compound	symmetry	case	functional	remark	result
InGa2Te3	C2/m	point defect v_Te, Wyck. 4i, x/a = 0.47, y/b = 0, z/c = 0.68	r2SCAN+rVV10 with HSE06 band edges	-	unpaired electron number in the q = 0 state 0.00; unpaired electron number in the q = -1 state 1; unpaired electron number in the q = -2 state 0.00
NbIrZn	Cmcm	-	DFT (r2SCAN)	-	lowest q = 0 optical phonon frequency ν_opt (minus sign if imaginary) 82.34 cm-1
InBiTe	Pnma	-	DFT (r2SCAN)	-	calculated band gap 0.47 eV
Pnma SrRuO3(100) on Fm-3m K2Te(110)	-	-	r2SCAN+rVV10	this method failed a lab check: work of separation	separation work 0.952 J/m2
KLaTe2	R-3m	point defect La_K, at the allowed chemical potentials that minimize its formation energy	r2SCAN+rVV10 with HSE06 band edges	further charges may be stable	formation energy for E_F in the middle of the band gap -0.91 eV
HfRh6Sb	P4/mmm	-	DFT (r2SCAN)	-	unscreened free-carrier plasma energy ħω_p 4.56 eV; unscreened plasma energy (minimum over polarisation directions) 4.36 eV; first (lowest) plasmon energy 10.38 eV; quasi-static Q_LSPR (−ε_1/ε_2) at 633 nm 0.10; solar absorptance of an opaque sample 36 %; luminous transmittance T_lum for a 10 nm thin film 13 %
MgCuIn2	P4mm	-	DFT (r2SCAN)	-	unsigned quadrupole coupling constant (QCC) of Cu 0.221 MHz; maximum copper nuclear quadrupole resonance (NQR) frequency 0.110 MHz
GaVI2Br(010) surface	Cmcm	against: Si	r2SCAN+rVV10	-	surface semi-local DFT ionization potential (IP) 4.58 eV; depth of the conduction band minimum below the vacuum level in semilocal DFT 3.13 eV
WRe2S2Se4	Cm	-	MS0	doubtful: the gap is so narrow that the bands may be crossed or inverted	calculated band gap 0.14 eV
Ba3Te2O9	P6_3/mmc	point defect K_Ba, Wyckoff position 4f (1/3, 2/3, 0.56)	r2SCAN with HSE06 band edges	further charges may be stable	no-phonon line energy for electron trapping by the defect in charge state 0 3.64 eV; d_FC (electron capture, initial charge state 0) 1.23 eV; mean phonon energy of the q → q − 1 electron-capture transition with q = 0 53 meV; Huang–Rhys factor (lower bound) for electron capture in the 0 charge state 23.0; classical CC-diagram barrier to nonradiative electron trapping by a defect of charge 0 1.18 eV; E_em (radiative e⁻ capture, initial charge 0) 2.41 eV
AgVF6	P42/mcm	-	DFT (r2SCAN)	has imaginary modes	min. phonon freq. (imag. as negative) -50 cm-1; ω_max 738 cm-1; maximum ω_LO(Γ) 730 cm-1
CSi5	R32	(0001) biaxial strain, ε = -1%	N12	doubtful: the gap is so narrow that the bands may be crossed or inverted	calculated minimum vertical band gap 0.720 eV